Computed values

Compound	Space group	Functional	Remark	Result
SrHI	P4/nmm	r2SCAN+rVV10	-	1s-projected electron count per H site in the occupied bands 1.7; H 1s-band center vs. VBM (occupied states) -1.53 eV; 5p-projected electron count per I site in the occupied bands 5.7; I 5p-band center vs. VBM (occupied states) -1.78 eV
amorphous SnO2-ZnO-GeO2 (40 mol% ZnO and 7 mol% GeO2, balance SnO2)	-	r2SCAN+rVV10	a learned potential made the glass	mass density (ρ) 6.159 g/cm3; Young's modulus 111.657 GPa; ⟨CN_cation⟩ 5.178; mean nearest-neighbour bond distance 2.027 Å; per-atom formation energy -1.695 eV atom⁻¹